{"compound": "Ba1 Bi2 Li4", "space_group": "R-3m, rhombohedral", "method": "PET-OMAD-S (machine-learned potential)", "volume of the conventional unit cell (hexagonal axes, 21 atoms) [Å³]": 530.8, "volume per atom [Å³]": 25.28}
{"compound": "Ba1 La3 Ru1", "space_group": "C2/m, monoclinic", "method": "r²SCAN", "unit-cell volume [Å³]": 786.8, "number of formula units Z": 4}
{"compound": "B4 Hf1 Ta1", "space_group": "P6/mmm, hexagonal", "method": "AM05", "conventional cell volume [Å³]": 55.91, "number of formula units Z": 1}
{"compound": "B1 Fe1 V1", "space_group": "P-62m, hexagonal", "method": "PBEsol", "volume of the unit cell [Å³]": 82.93, "number of formula units Z": 3}
{"compound": "Au2MnAl", "space_group": "Fm-3m", "method": "r²SCAN", "cell volume V (16 atoms) [Å³]": 257.9, "volume per atom [Å³]": 16.12}
{"compound": "LaZn3As3", "space_group": "P-3m1", "method": "r²SCAN", "conventional cell volume (Z = 2) [Å³]": 315.3}
{"compound": "diamond cubic silicon", "method": "PBE", "conventional cell volume [Å³]": 165.9, "number of atoms in the cell": 8, "volume per atom [Å³]": 20.74}
{"compound": "Ag1 Al2 Au1", "space_group": "P4/mmm, tetragonal", "method": "r²SCAN", "unit cell volume [Å³]": 65.36, "number of atoms in the cell": 4}
{"compound": "Ag1 Ru1", "space_group": "P-6m2, hexagonal", "method": "PBEsol", "unit cell volume (2 atoms) [Å³]": 29.85, "volume per atom [Å³]": 14.93}
{"compound": "Cl2 Li1 O4 Sb3", "space_group": "Amm2, orthorhombic", "method": "HSE06", "cell volume [Å³]": 330.5, "number of atoms in the cell": 20}
{"compound": "Al1 O2 Rh1", "space_group": "R-3m, rhombohedral", "method": "r²SCAN", "cell volume (hexagonal axes) [Å³]": 120.6, "number of atoms in the cell": 12}
{"compound": "Ge1 Ni1 O4 Zn1", "space_group": "P4_122, tetragonal", "method": "r²SCAN+U", "cell volume [Å³]": 285.9, "number of atoms in the cell": 28}
{"compound": "As3 Ca2 Cu2", "space_group": "Cmcm, orthorhombic", "method": "r²SCAN", "unit cell volume [Å³]": 555.8, "number of atoms in the cell": 28, "volume per atom [Å³]": 19.85}
{"compound": "La1 Na1 O6 Tc2", "space_group": "R32, rhombohedral", "method": "HSE06", "unit cell volume (hexagonal axes, Z = 3) [Å³]": 355.2}
{"compound": "Ba1 Se1 Sr1 Te1", "space_group": "R3m, rhombohedral", "method": "WC", "unit-cell volume (hexagonal axes) [Å³]": 427.5, "number of formula units Z": 3}
{"compound": "Ba3 Na1 O6 Pd1", "space_group": "R-3c, rhombohedral", "method": "r²SCAN", "conventional cell volume (hexagonal axes, Z = 6) [Å³]": 1051, "volume per atom [Å³]": 15.93}
{"compound": "Cu3Zn2", "space_group": "R-3m", "method": "PBE", "conventional cell volume (hexagonal axes, Z = 3) [Å³]": 195.4}
{"compound": "Ge1 O4 Zn3", "space_group": "P1, triclinic", "method": "SevenNet-0 (machine-learned potential)", "unit-cell volume [Å³]": 119.3, "number of atoms in the cell": 8}
{"compound": "HfZrPdP", "space_group": "P21/m", "method": "PBE", "cell volume V [Å³]": 144.4, "number of atoms in the cell": 8, "volume per atom [Å³]": 18.05}
{"compound": "Y3Zn3N5", "space_group": "R3m", "method": "r²SCAN", "volume of the unit cell (hexagonal axes) [Å³]": 433.9, "number of formula units Z": 3, "volume per atom [Å³]": 13.15}
{"compound": "orthorhombic ZnSiN2", "space_group": "Pna21", "method": "PET-OMAD-S (machine-learned potential)", "unit cell volume [Å³]": 164.4, "number of atoms in the cell": 16}
{"compound": "Mg1 S2 Zn1", "space_group": "I-42d, tetragonal", "method": "HSE06", "unit cell volume [Å³]": 341.8, "number of formula units Z": 4}
{"compound": "Mo3 Si4", "space_group": "I4/mmm, tetragonal", "method": "r²SCAN+rVV10+SOC", "cell volume (14 atoms) [Å³]": 190.7, "volume per atom [Å³]": 13.62}
{"compound": "As2 Ba3 Sb1", "space_group": "P-62m, hexagonal", "method": "r²SCAN", "conventional cell volume [Å³]": 466.5, "number of atoms in the cell": 12}